r2SCAN gives tetragonal TiTa3 [P4/mmm] a cell volume of 71.36 Å³ and a number of atoms in the cell of 4.

LDA predicts that cubic ZrNbMoPd [F-43m] has a unit cell volume of 265.2 Å³, a number of atoms in the cell of 16 and a volume per atom of 16.58 Å³.

r2SCAN+U predicts that monoclinic FeScNb2O8 [P2/c] has a cell volume V (Z = 2) of 270.5 Å³ and a volume per atom of 11.27 Å³.

MACE-MPA-0 (machine-learned potential) gives tetragonal SrZrO3 [I4/mcm] a unit-cell volume (20 atoms) of 288.4 Å³.

revPBE+D3 gives rhombohedral In(OH)3 [R-3] a conventional cell volume (hexagonal axes) of 770.3 Å³ and a number of formula units Z of 12.

PET-MAD-S 1.6+D3(BJ) (machine-learned potential) predicts that GaAlTe2Se [Cc] has a cell volume V (20 atoms) of 588.0 Å³ and a volume per atom of 29.40 Å³.

LDA gives orthorhombic CSi5 [Cmc21] a conventional cell volume of 416.3 Å³ and a number of atoms in the cell of 24.

LAK predicts that CsKAgSb [Ama2] has a volume of the conventional unit cell of 650.6 Å³ and a number of formula units Z of 4.

PBEsol predicts that GaNbO4 [Pmc21] has a unit cell volume of 192.3 Å³, a number of formula units Z of 2 and a volume per atom of 16.02 Å³.

r2SCAN+rVV10 gives monoclinic SrSb2S4 [P21/c] a cell volume of 1409 Å³ and a number of atoms in the cell of 56.

HSE06 predicts that RbBiS2 [R-3m] has a unit-cell volume (hexagonal axes, Z = 3) of 344.5 Å³.

LDA predicts that hexagonal Mo4AuGeC2 [P-6m2] has a cell volume (8 atoms) of 105.4 Å³.